compound; symmetry; method; formation energy relative to the convex hull [meV atom⁻¹]; E_coh [eV/atom]; ρ [g/cc]
monoclinic RbLiCu₂(SO₄)₂(OH)·H₂O; Cm; r²SCAN; 57; 4.09; 3.31